According to PBEsol, LiMnAu2 [Fm-3m] has a formation energy per atom of -0.2 eV/atom.
According to r2SCAN, Sc2Fe2B2C [C2/m] has a formation energy per atom of -0.4 eV/atom.
According to r2SCAN+D3(BJ), Zr3TiTe8 [R-3m] has a formation energy per atom of -1.0 eV/atom.
At the HSE06 level, CaPtGeH [P4/nmm] (remark: doubtful: it includes the strain energy of another functional's geometry) shows a formation energy per atom of -0.7 eV/atom.
According to vdW-DF2, fluorite-type LaH2 [Fm-3m] has a formation energy per atom of -0.7 eV/atom. Measurements on it find a formation enthalpy of -49.6 kcal/mol (dissociation pressure).
At the r2SCAN level, Sr4RhAg3 [Pmm2] shows a formation energy per atom of -0.3 eV/atom.
At the r2SCAN+rVV10 level, RhBi6 [R-3m] shows a formation energy per atom of 0.0 eV/atom.
According to r2SCAN, Mg3NF3 [Pm-3m] has a formation energy per atom of -2.8 eV/atom.
According to r2SCAN, NaPd3Se4 [Pm-3n] has a formation energy per atom of -0.4 eV/atom.
At the r2SCAN level, Zn4B6O12Se [I-43m] shows a formation energy per atom of -2.2 eV/atom.
At the r2SCAN level, CoRu [Pmma] shows a formation energy per atom of 0.2 eV/atom.
According to r2SCAN, Sc2Zr4GeSe12 [C2/m] has a formation energy per atom of -1.5 eV/atom.
At the vdW-DF2 level, Cd2HgS3 [Cmc2_1] (remark: doubtful: it includes the strain energy of another functional's geometry) shows a formation energy per atom of -0.6 eV/atom.
According to r2SCAN+U, V2O3F [P4/m] has a formation energy per atom of -2.6 eV/atom.
At the r2SCAN+U level, La2CoHfO6 [P2_1/c] shows a formation energy per atom of -3.4 eV/atom.
According to r2SCAN+rVV10, Ge2S3F2 [C2221] has a formation energy per atom of -1.2 eV/atom.
According to TPSS, TiW2N [P4/nmm] (remark: doubtful: it includes the strain energy of another functional's geometry) has a formation energy per atom of -0.8 eV/atom.
At the MACE-MPA-0 (machine-learned potential) level, SrMgTl2 [Fm-3m] shows a formation energy per atom of -0.3 eV/atom.
At the AM05 level, EuCdGeSe4 [Ama2] shows a formation energy per atom of -0.9 eV/atom.
According to r2SCAN+rVV10, VSe [R-3m] has a formation energy per atom of -1.0 eV/atom.
At the r2SCAN level, VCr2Ge [Fm-3m] shows a formation energy per atom of -0.2 eV/atom.
At the r2SCAN level, Sc3NiGa3Si2 [P-62m] shows a formation energy per atom of -0.7 eV/atom.
At the rMS-RPBEl level, In2AlGaSSe3 [Cm] (remark: doubtful: it includes the strain energy of another functional's geometry) shows a formation energy per atom of -0.6 eV/atom.
At the SevenNet-l3i5 (machine-learned potential) level, CuIn3Sb2S2 [P-4m2] shows a formation energy per atom of -0.3 eV/atom.